At the r2SCAN with spin–orbit coupling level, conduction electrons in AgIn₂SbTe₂ (Cmc2₁, no. 36) (remark: The undoped crystal's own electrons and holes change the coefficient by 10 μV/K or more up to 10¹⁸ per cm³ at 600 K and up to 10¹⁹ at 900 K, and the second set's often at heavier doping and lower temperature too. Those values hang on the gap, and on giving electrons and holes the same relaxation time. r2SCAN usually makes a gap too narrow. HSE06 gives these bands a gap of 0.35 eV) shows a thermoelectric power (TEP) at 900 K with doping of 1e+18 per cubic centimetre of -119 μV K⁻¹, a thermoelectric power (TEP) at 900 K with doping of 1e+19 per cubic centimetre of -163 μV K⁻¹ and a thermoelectric power (TEP) at 900 K with doping of 1e+20 per cubic centimetre of -175 μV K⁻¹. At the DFT-r2SCAN level, Zr₂Cu₂GeSiAs₂ (P4̄m2, no. 115) shows a Zr 4d PDOS per atom integrated over occupied states of 3.2, a barycentre of the filled part of the Zr 4d band referenced to the Fermi energy of -3.06 eV, a Cu 3d PDOS per atom integrated over occupied states of 9.7, a barycentre of the filled part of the Cu 3d band referenced to the Fermi energy of -3.72 eV, a Ge 4s PDOS per atom integrated over occupied states of 1.3 and a barycentre of the filled part of the Ge 4s band referenced to the Fermi energy of -9.15 eV. At the DFT-HSE06 level, Ca₃Ni₂V₃O₁₂ (I4̄2d, no. 122) shows a calculated direct gap Eg^dir of 1.99 eV. At the r2SCAN with spin–orbit coupling level, conduction electrons in LuAsSe (Pnma, no. 62) (remark: The undoped crystal's own electrons and holes change the coefficient by 10 μV/K or more up to 10¹⁹ per cm³ at 300 K, up to 10²⁰ at 600 K and up to 10²⁰ at 900 K, and the second set's often at heavier doping and lower temperature too. Those values hang on the gap, and on giving electrons and holes the same relaxation time. r2SCAN usually makes a gap too narrow) shows a max. power factor/τ (T = 300 K) of 43 ×10¹⁰ W/(m K² s), a max. power factor/τ (T = 600 K) of 78 ×10¹⁰ W/(m K² s) and a max. power factor/τ (T = 900 K) of 120 ×10¹⁰ W/(m K² s).